DFT results

[Boltzmann equation in r²SCAN, with Sn's mass set to 28.1] Cr4SnS8 (space group F-43m), temperature: 300, mass of: Sn, mass: 28.1: average phonon linewidth-to-frequency ratio at room temperature from the r2SCAN Boltzmann transport equation with the mass of one element modified = 0.57 %, off-diagonal share of the phonon thermal conductivity at room temperature from r2SCAN Boltzmann transport with one atomic species assigned a different mass = 1.33 %, four-phonon contribution to the total scattering rate of heat-carrying phonons at room temperature with one element's mass modified (BTE, r2SCAN) = 4.1 %, phonon mean free path at 50% cumulative lattice thermal conductivity at room temperature (BTE, r2SCAN, one element's mass changed) = 173.4 nm